DFT results

| Compound | Space group | System | Functional | Remark | Result | expt. |
|---|---|---|---|---|---|---|
| rhombohedral tricalcium silicate | R3m | - | r²SCAN | has imaginary modes | ion-clamped dielectric constant 3.03; refractive index (RI) 1.74; double refraction 0.004; optical reflectivity at photon energies below Eg 0.073; electronic dipole polarizability 12.0 Å³ per formula unit; frequency of the highest polar LO mode 1025 1/cm | refractive index = 1.716 (hexagonal, at 589 nm, along c), size of the birefringence = 0.006 (hatrurite, at 589 nm, approximate value, natural mineral) |
| Cu4SnGe | Cmcm | - | r²SCAN | - | Cu 3d partial density of states at the Fermi level per eV per Cu atom 0.12; Sn 5s partial density of states at the Fermi level per eV per Sn atom 0.094; Sn 5p partial density of states at the Fermi level per eV per Sn atom 0.42; Ge 4s partial density of states at the Fermi level per eV per Ge atom 0.085; Ge 4p partial density of states at the Fermi level per eV per Ge atom 0.55 | - |
| NiPt6Al2 | Fmmm | - | r²SCAN | - | magnetic moment per atom 0.00 μB/atom | - |
| Li2Mn3SbO8 | C2/m | - | r2SCAN+U shifted to the HSE06 gap | - | calculated absorption onset energy minus bandgap 0.52 eV; energy at which direct absorption first reaches 10 per micrometre 2.96 eV; linear absorption coefficient (direct transitions, 589 nm) 0.00 per μm; η_max of an ideal 0.5 μm thick solar cell (direct transitions only) 8.5 % | - |
| tetragonal BaPtIn3 | I4mm | - | HSE06 | without LO-TO splitting | top zone-centre optical mode 152 1/cm | - |
| rhombohedral MgMn2F6 (0001) surface | R-3 | 10.1 Å film | r2SCAN+rVV10 | - | surface energy γ 0.19 J/m² | - |
| monoclinic zinc borate phosphate (Zn3(BO3)(PO4)) | Cm | - | r²SCAN | - | refractive index for light polarized along the b axis 1.741; n for E ∥ (θ = 12° from z, φ = 0° from x) 1.759; n for E ∥ (θ = 78° from z, φ = 180° from x) 1.764 | - |
| orthorhombic potassium thioantimonate | - | - | BLYP | - | highest Γ phonon frequency (with NAC) 352 1/cm | - |